Crystal	Space group	Case	Method	Result
KBeInCl4	No. 11	-	r2SCAN+rVV10 shifted to the HSE06 gap	long-wavelength refractive index 1.83; ε∞ 3.36; optical constant n at 589 nm 1.88; Δn (long-wavelength limit) 0.025; birefringence at 589 nm 0.028; Abbe number Vd 25
Pd2Cu9Au	No. 123	-	r2SCAN meta-GGA	closest Cu–Cu contact distance 2.59 angstrom; nearest-neighbour Pd–Cu distance 2.59 angstrom; nearest-neighbour Cu–Au distance 2.61 angstrom
IrP3O9	No. 2	(01-1)-oriented surface, top layer O, then P, from the bulk band edges	r2SCAN meta-GGA	CBM depth below vacuum 4.8 eV
CaIrIn	No. 62	-	r2SCAN meta-GGA	avg. Bader charge (Ca) 1.37 e; avg. Bader charge (Ir) -1.67 e; avg. Bader charge (In) 0.30 e
Sc2Pt5Zn	Pbam	-	r2SCAN meta-GGA	principal EFG component Vzz at the Sc site -0.84 ×10²¹ V/m²; (Vxx − Vyy)/Vzz at the Sc site 0.08; absolute value of the nuclear quadrupole coupling constant of scandium 4.48 MHz; position of the highest-frequency peak in the scandium NQR spectrum 0.959 MHz; principal EFG component Vzz at the Zn site 2.58 ×10²¹ V/m²; (Vxx − Vyy)/Vzz at the Zn site 0.06
MgZn2F6	No. 162	at 16 GPa	HSE06+BSE	lowest direct exciton binding energy 1.573 eV; first bright exciton energy EX 6.700 eV; n at 589 nm including e–h interaction 1.533
PdAu4In	No. 12	(100)-oriented surface, 8.7 Å film	r2SCAN meta-GGA	E_vac − EF 5.0 eV
Y8Si3PTe3	No. 166	-	r2SCAN+rVV10	L* 65; CIELAB a* 9; CIELAB b* 0.00; C* 9